Simulation summary

Formula	Space group	Method	Volume of the unit cell [Å³]	Number of atoms in the cell
Zr4FeNiSb2	No. 6	DFT (PBEsol)	154.6	8